DFT results

Formula  Symmetry  Method  Remark  Magnetic moment [μB per formula unit]
Zr2Mn  I4/mcm  DFT-PBE  -  0.00
Heusler CeAg2In  -  EV93  other calculations of this phase find no net moment  0.96
TiNi3Pt4  I4/mmm  DFT-r2SCAN  -  2.89
L12 Ni3Mn  Pm-3m  DFT-PBEsol  -  4.62
Zr2CdAl  P4/mmm  DFT-r2SCAN  -  0.00
Eu2IrCu3  R-3m  DFT-r2SCAN  -  14.15
CsAu3Se2  P-3m1  DFT-PBE  -  0.00
Cu2CrNb2O8  C2/c  PBE+U  another spin order may be lower  4.00
Mn2Sn2O7  Fd-3m  DFT-r2SCAN  another spin order may be lower  8.00
Bi2FeCrO6  R3  DFT-r2SCAN  -  2.0
Sc2FeCo3  R-3m  PBEsol+SOC  -  4.44
YbRuH3  Pm-3m  DFT-r2SCAN  the magnetic order is undecided  0.22
K2CoGaF7  Imma  PBE+U  another spin order may be lower  3.00
CaCo3VO8  R-3m  PBE+U  -  0.00
FeNbF6  P-1  r2SCAN+U  -  3.00
CaBi2  Cmcm  r2SCAN+rVV10  -  0.00